Simulation summary

PtRhTe$_{4}$ (space group P2/m) by r2SCAN+rVV10 -> (ρλ)_max (worst transport axis) 34.6 ×10⁻¹⁶ Ω m²
Ca$_{3}$Ga$_{3}$Ge$_{2}$ (space group Cmcm) by r²SCAN -> (ρλ)_max (worst transport axis) 63.6 ×10⁻¹⁶ Ω m²